Simulation summary

BiZrO4 in Cmmm, No. 65
functional: r²SCAN
DOS at the Fermi level (SOC included): 0.24 per eV per atom

YHf2Co9 in R-3m
functional: r²SCAN
DOS at the Fermi level (SOC included): 1.11 per eV per atom
cohesion energy calculated with SO coupling: 4.99 eV per atom

Cu2ZnAlTe4 in I-42m, No. 121
functional: r²SCAN+rVV10
DOS at the Fermi level (SOC included): 0.48 per eV per atom

RbMnUTe5 in Pmma, No. 51
functional: r²SCAN+rVV10
DOS at the Fermi level (SOC included): 0.41 per eV per atom

Lu5Pt3 in P6_3/mcm, No. 193
functional: r²SCAN
DOS at the Fermi level (SOC included): 0.82 per eV per atom
cohesion energy calculated with SO coupling: 5.64 eV per atom

Zr2IrPt in Pmc2_1, No. 26
functional: r²SCAN
DOS at the Fermi level (SOC included): 0.86 per eV per atom
cohesion energy calculated with SO coupling: 6.75 eV per atom

ZrTiTe3 in P2_1/m, No. 11
functional: r²SCAN+rVV10
DOS at the Fermi level (SOC included): 0.41 per eV per atom

Ce3Pb2Sn5 in Cmmm, No. 65
functional: r²SCAN
DOS at the Fermi level (SOC included): 0.59 per eV per atom

Sr2NiSn8 in P4/mmm, No. 123
functional: r²SCAN
DOS at the Fermi level (SOC included): 0.40 per eV per atom

Rh4Ir5 in I4/mmm
functional: r²SCAN
DOS at the Fermi level (SOC included): 0.93 per eV per atom
cohesion energy calculated with SO coupling: 5.93 eV per atom

Y3CuSn3 in C2/m, No. 12
functional: r²SCAN
DOS at the Fermi level (SOC included): 0.44 per eV per atom

Ti2AsTe6 in C2/m, No. 12
functional: r²SCAN+rVV10
DOS at the Fermi level (SOC included): 0.33 per eV per atom

Ti5CuSn3 in P6_3/mcm, No. 193
functional: r²SCAN
DOS at the Fermi level (SOC included): 0.64 per eV per atom

ordered Hf0.9375Zr0.0625 in P-6m2, No. 187
functional: r²SCAN
DOS at the Fermi level (SOC included): 0.65 per eV per atom
cohesion energy calculated with SO coupling: 5.99 eV per atom

Ta5W2 in R-3m, No. 166
functional: r²SCAN
DOS at the Fermi level (SOC included): 0.96 per eV per atom
cohesion energy calculated with SO coupling: 7.60 eV per atom

Y2IrCu2 in C2/m
functional: r²SCAN
DOS at the Fermi level (SOC included): 0.50 per eV per atom
cohesion energy calculated with SO coupling: 4.91 eV per atom